{"formula": "Al1 Cr1 Se3", "sg": "Cmc21", "xc": "r²SCAN+rVV10", "b-axis hole mass mh,b [mₑ]": 0.84, "mh* along c [mₑ]": 1.9, "hole effective mass along [100] [mₑ]": 2.2}